First-principles data

DD-r²SCANH gives stannite Cu2CdSiTe4 (I-42m, #121) a calculated band gap of 1.2 eV.
r²SCAN+rVV10 gives ordered Mg0.5Hg0.5S (P3m1, #156) a calculated band gap of 0.9 eV.
DD-r²SCANH gives CsAsF4 (C2, #5) a calculated band gap of 8.9 eV.
HSE06 gives AgMgGaSe3 (Cm, #8) a calculated band gap of 1.3 eV.
HSE06 gives Fr2NaMoI6 (Fm-3m, #225) a calculated band gap of 2.6 eV.
r2SCAN gives SrZn4Ga3 (P4/mmm, #123) a calculated band gap of 0.0 eV.
LDA predicts that C20H16Br2 (P-1) (at 3 GPa) has a calculated band gap of 2.9 eV.
HSE06 gives YSc4Sb5 (Immm) a calculated band gap of 0.0 eV.
r2SCAN predicts that SrPt2Sn4 (Pnma, #62) has a calculated band gap of 0.0 eV.
TASK predicts that HfNI (P4/nmm) has a calculated band gap of 3.1 eV.
HSE06 gives MgCd24Be7O32 (Cm, #8) a calculated band gap of 1.9 eV.
HSE06 gives AgNi(SO4)2 (P-1, #2) a calculated band gap of 1.3 eV.
HSE06 predicts that NbPt2 (Immm, #71) (+2% uniaxial deformation along [010]) has a calculated band gap of 0.0 eV.
HSE06 gives ordered Sn0.5Ge0.5O2 (Cmmm, #65) a calculated band gap of 3.0 eV.
HSE06 predicts that Sr2Cu2Cl7 (C2/m) has a calculated band gap of 1.1 eV.
PBE0 predicts that farringtonite Mg3(PO4)2 has a calculated band gap of 7.8 eV.
r2SCAN predicts that SrCu6F8 (R-3, #148) (+2.25% equibiaxial strain in (0001), other strain components zero) has a calculated band gap of 0.5 eV.
HSE06 predicts that cristobalite-like GeSe2 (I-42d, #122) has a calculated band gap of 2.4 eV. Experiment gives GeSe2 (amorphous) an optical gap of 2.1 eV (298 K).
r²SCAN+rVV10 gives In3GaAsBi3 (R3m, #160) a calculated band gap of 0.0 eV.
HSE06 predicts that CaHfTi2O7 (P-1, #2) has a calculated band gap of 4.6 eV.
BEEF-vdW gives the (100) face of In4GaAsSb4 (I-4m2, #119) (6.7 Å thick layer) a calculated band gap of 0.2 eV.
HSE06 predicts that melilite-type Ca2ZnGe2O7 has a calculated band gap of 4.9 eV.
HSE06 gives CsAgSiO3 (C2/m) a calculated band gap of 3.6 eV.
HSE06 gives YNiGe2 (Cmcm) (+3% biaxial strain in the (010) plane) a calculated band gap of 0.0 eV.